Calculations on MnAg2AuS4 [I-42m] with MACE-MPA-0 (machine-learned potential) (remark: doubtful: it relaxed to a cell whose proportions differ from the given one's by over 8%) yield a lowest optical phonon at the zone centre (negative if imaginary) of 16.95 cm⁻¹.

Calculations on GaGeMn₆ [P6̄m2, no. 187] with r2SCAN meta-GGA yield a volume of 13.8 Å³/atom.

With DFT (PBEsol), we obtain for Cd2ZnTe3 [P3m1] an elastic constant C33 of 77.47 GPa, an elastic constant C44 of 14.19 GPa, a Poisson's ratio (Hill average) of 0.334, a longitudinal speed of sound in a polycrystal of 3.362 km/s, a transverse speed of sound in a polycrystal of 1.679 km/s and an elastic Debye temperature of 176.5 K.

With r2SCAN meta-GGA, we obtain for H₆Rh₃Y [R32, no. 155] a field gradient Vzz (Y) of 0.50 ×10²¹ V/m² and a field gradient's asymmetry (Y) of 0.00.

Calculations on Hf₂NiRh₅ [Pbam, no. 55] with r2SCAN meta-GGA yield a reflectance (450 nm) of 57 %, a reflectance (550 nm) of 41 %, a reflectance (633 nm) of 51 % and a reflectance (650 nm) of 55 %.

Calculations on GeNi₂O₄ [Fd3̄m, no. 227] with Boltzmann equation in r²SCAN+U (remark: without scattering by spins) yield a ratio of the best direction's lattice thermal conductivity to the worst's at 300 K by the Boltzmann equation in r2SCAN+U of 1.00, a lattice thermal conductivity in its worst direction at 300 K by the Boltzmann equation in r2SCAN+U of 37.15 W/(m K), a mean lattice thermal conductivity at 300 K by the Boltzmann equation in r2SCAN+U of 37.15 W/(m K) and a mean lattice thermal conductivity in r2SCAN+U at 300 K in grains of 50 nm of 11.7 W/(m K).

Calculations on a (100)-oriented surface of BeH₄NO₄P [Pna2₁, no. 33] (a half layer of H termination above a half layer of N₂H₄O₂, a half layer of H and Be, from the bulk band edges) with HSE06 hybrid DFT yield a surface electron affinity of -0.33 eV.

With r²SCAN and r²SCAN+rVV10, we obtain for ordered AgIn₀.₅Al₀.₅Te₂ [I4̄, no. 82] a largest Pockels coefficient of 7.10 pm/V, a largest n3r of 178 pm/V and a largest n3r over the permittivity along the field of 16.6 pm/V.

With r²SCAN shifted to the HSE06 gap, we obtain for Na₂S₂O₆·2H₂O [Pnma, no. 62] a refractive index at long wavelengths of 1.55, an electronic permittivity of 2.42, a refractive index at 589 nm of 1.57, a birefringence at long wavelengths of 0.019, a birefringence at 589 nm of 0.019 and a Abbe number of 59. In the lab, it shows a refractive index of 1.482.

Calculations on indium-site chromium in Ca₃InP₃ [Pnma, no. 62] (defect formation energy minimized over growth conditions) with r²SCAN with HSE06 band edges yield a formation energy with Fermi level at valence band top (charge +3) of 0.67 eV, a formation energy with Fermi level at valence band top (charge +2) of 0.09 eV, a formation energy with Fermi level at valence band top (charge +1) of -0.10 eV, a formation energy with Fermi level at valence band top (charge 0) of 0.41 eV, a formation energy with Fermi level at valence band top (charge -1) of 1.24 eV and a formation energy with Fermi level at valence band top (charge -2) of 2.61 eV.

Calculations on an arsenic-site vacancy in AsNbO₅ [P4/n, no. 85] with HSE06 hybrid DFT yield a transition level above valence band (+3/+2) of 0.56 eV, a transition level below conduction band (+3/+2) of 4.27 eV, a transition level above valence band (+2/+1) of 1.84 eV, a transition level below conduction band (+2/+1) of 3.00 eV, a transition level above valence band (+1/0) of 2.31 eV and a transition level below conduction band (+1/0) of 2.52 eV.

Calculations on a single Si ↔ Te site swap in Se₃SiTe₃Y₈ [R3̄m, no. 166] (charge: 0) with r²SCAN+rVV10 yield an energy to exchange two nearby atoms of 0.35 eV.

With r2SCAN meta-GGA, we obtain for Ca2PdSi2 [C2/m] a shear modulus of 41.3 GPa, a Young's modulus of 104 GPa, a Poisson ratio of 0.27, a density of 3.87 g/cm³, a hydrostatic bulk modulus of 74.2 GPa and a universal anisotropy index of 0.27.

With r2SCAN meta-GGA, we obtain for FO₅TiTlW [Ima2, no. 46] an electrons per atom (filled shells, W 5d) of 3.0, a band centre from the valence band top (filled shells, W 5d) of -4.01 eV, an electrons per atom (filled shells, O 2p) of 4.8, a band centre from the valence band top (filled shells, O 2p) of -2.14 eV, an electrons per atom (filled shells, F 2p) of 5.6 and a band centre from the valence band top (filled shells, F 2p) of -4.15 eV.

Calculations on CaPd₇ [Fm3̄m, no. 225] with r2SCAN meta-GGA yield a mean Bader basin volume (Ca) of 10.7 Å³ and a mean Bader basin volume (Pd) of 16.5 Å³.

With r²SCAN+rVV10, we obtain for K2AuI [P21/m] a hole mass (at 2° from the normal to the bc plane) of 1.2 m_e, a hole mass (along b) of 2.9 m_e and a hole mass (at 2° from c) of 3.3 m_e.